Crystal	Symmetry	Case	Functional	Remark	Result
AuScTe2	Amm2	-	r2SCAN+rVV10	-	formation energy -0.84 eV/atom
Cu3Ni2Pt	P3m1	-	DFT (PBEsol)	-	elastic constant C13 126.3 GPa; elastic constant C33 334.9 GPa; elastic constant C44 62.72 GPa; largest spin moment on one atom 0.448 μB; Poisson's ratio (Hill average) 0.323; longitudinal speed of sound in a polycrystal 5.190 km/s
ScMnSi	P-62m	-	r2SCAN+rVV10	-	spin polarisation of the current 0.00 %; root-mean-square Fermi velocity 1.47 10⁵ m/s; lowest plasma frequency of any direction 0.76 eV; resistivity times mean free path 42.8 10⁻¹⁶ Ω m²; resistivity times mean free path, along the best axis 19.3 10⁻¹⁶ Ω m²; resistivity times mean free path, along the worst axis 108.6 10⁻¹⁶ Ω m²
BrClCs6O2	Cmmm	-	MACE-MPA-0 (machine-learned potential)	without LO-TO splitting	highest zone-center phonon frequency 238 cm-1
Hf3TiV8	Cm	-	r2SCAN meta-GGA	-	plasma frequency 1.67 eV; rms Fermi velocity 1.09 ×10⁵ m/s; resistivity times mean free path 21.2 ×10⁻¹⁶ Ω m²; lowest plasma frequency 1.50 eV; highest plasma frequency 1.76 eV; resistivity times mean free path along best axis 19.3 ×10⁻¹⁶ Ω m²
Cu2GdP2	I4/mmm	-	SevenNet-l3i5 (machine-learned potential)	-	shear modulus (Hill average) 22.57 GPa; Young's modulus (Hill average) 63.31 GPa; elastic constant C11 199.1 GPa; elastic constant C12 71.38 GPa; elastic constant C13 92.41 GPa; elastic constant C33 107.8 GPa
CoSiY2	Amm2	-	r2SCAN meta-GGA	-	site moments (Co) 1.51 μB
Sr3AsP2	P-62m	-	r2SCAN+rVV10	-	volume 29.0 Å³/atom
C16H14Ag2CuN6	C2/c	-	r2SCAN+rVV10	-	mean Bader charge (Cu) 1.21 e; mean Bader charge (Ag) 0.46 e; mean Bader charge (C) 0.33 e; mean Bader charge (N) -1.40 e; mean Bader charge (H) 0.07 e
CuO4W	P-1	evaluated at temperature T = 600 K	r2SCAN meta-GGA	-	lattice thermal conductivity 3.0 W/(m K); isotopically pure lattice thermal conductivity 3.0 W/(m K); lattice thermal conductivity in 100 nm grains 2.4 W/(m K); lattice thermal diffusivity 0.97 mm²/s; isochoric heat capacity 3.11 MJ/(m³ K); heat capacity weighted anharmonic linewidth percent of frequency 4.4
Br4GaLi(001)	P2_1/c	top layer Br, then Br and Li, from the bulk band edges	HSE06 hybrid DFT	-	surface ionization energy 7.86 eV
InGaP2 (110)–CoAl interface	-	-	r2SCAN with HSE06 band edges	this method failed a lab check: a barrier's change between two contacts on one III–V crystal; this method failed a lab check: a barrier's change between two nitrides or other such compounds on Si or Ge	electron barrier 0.66 eV; hole barrier 1.07 eV